FeZr$_{4}$N$_{2}$ in Cmcm | r2SCAN meta-GGA | elastic modulus c$_{44}$: 94.3 GPa | elastic modulus c$_{55}$: 118 GPa | elastic modulus c$_{66}$: 120 GPa
Sn$_{2}$PtHf$_{6}$ in P$\bar{6}$2m | r2SCAN meta-GGA | elastic modulus c$_{11}$: 217 GPa | elastic modulus c$_{12}$: 89.4 GPa | elastic modulus c$_{13}$: 107 GPa | elastic modulus c$_{33}$: 162 GPa | elastic modulus c$_{44}$: 89.5 GPa
LaPd2Zn2 in I4/mmm | r2SCAN meta-GGA | elastic modulus c$_{11}$: 119 GPa | elastic modulus c$_{12}$: 71.6 GPa | elastic modulus c$_{13}$: 94.7 GPa | elastic modulus c$_{33}$: 125 GPa | elastic modulus c$_{44}$: 20.7 GPa | elastic modulus c$_{66}$: 4.7 GPa
La$_{5}$BaP$_{6}$ in C2/m | r²SCAN+rVV10 | elastic modulus c$_{11}$: 111 GPa | elastic modulus c$_{12}$: 43.3 GPa | elastic modulus c$_{13}$: 53.6 GPa | elastic modulus c$_{22}$: 112 GPa | elastic modulus c$_{23}$: 53.1 GPa | elastic modulus c$_{33}$: 101 GPa
AlNi$_{6}$Sc$_{12}$ in Im$\bar{3}$ | r2SCAN meta-GGA | elastic modulus c$_{11}$: 132 GPa | elastic modulus c$_{12}$: 56.3 GPa | elastic modulus c$_{44}$: 34.4 GPa
WNb$_{2}$SeS$_{5}$ in Cm | r²SCAN+rVV10 | elastic modulus c$_{11}$: 203 GPa | elastic modulus c$_{12}$: 57.7 GPa | elastic modulus c$_{13}$: 7.8 GPa | elastic modulus c$_{22}$: 205 GPa | elastic modulus c$_{23}$: 7.4 GPa | elastic modulus c$_{33}$: 50.8 GPa
NaC$_{10}$NF$_{14}$ in P$\bar{1}$ | r²SCAN+rVV10 | elastic modulus c$_{44}$: 4.0 GPa | elastic modulus c$_{55}$: 7.2 GPa | elastic modulus c$_{66}$: 5.9 GPa | elastic modulus c$_{14}$: 0.3 GPa | elastic modulus c$_{15}$: 1.3 GPa | elastic modulus c$_{16}$: 5.3 GPa
Pt$_{8}$NiW$_{2}$ in C2/m | r2SCAN meta-GGA | elastic modulus c$_{11}$: 434 GPa | elastic modulus c$_{12}$: 213 GPa | elastic modulus c$_{13}$: 177 GPa | elastic modulus c$_{22}$: 359 GPa | elastic modulus c$_{23}$: 217 GPa | elastic modulus c$_{33}$: 379 GPa
V4WAl in Cmmm | r2SCAN meta-GGA | elastic modulus c$_{11}$: 312 GPa | elastic modulus c$_{12}$: 123 GPa | elastic modulus c$_{13}$: 112 GPa | elastic modulus c$_{22}$: 268 GPa | elastic modulus c$_{23}$: 118 GPa | elastic modulus c$_{33}$: 310 GPa
In$_{2}$Ba$_{3}$ in C2/c | r2SCAN meta-GGA | elastic modulus c$_{44}$: 9.4 GPa | elastic modulus c$_{55}$: 13.6 GPa | elastic modulus c$_{66}$: 11.4 GPa | elastic modulus c$_{15}$: -8.5 GPa | elastic modulus c$_{25}$: 7.4 GPa | elastic modulus c$_{35}$: 0.1 GPa
Ir$_{2}$Zr$_{4}$N in Fd$\bar{3}$m | r2SCAN meta-GGA | elastic modulus c$_{11}$: 327 GPa | elastic modulus c$_{12}$: 130 GPa | elastic modulus c$_{44}$: 68.5 GPa
Sn$_{2}$AgAs$_{3}$ in Cc | r²SCAN+rVV10 | elastic modulus c$_{44}$: 18.9 GPa | elastic modulus c$_{55}$: 19.1 GPa | elastic modulus c$_{66}$: 25.3 GPa | elastic modulus c$_{15}$: 6.9 GPa | elastic modulus c$_{25}$: -7.3 GPa | elastic modulus c$_{35}$: -1.0 GPa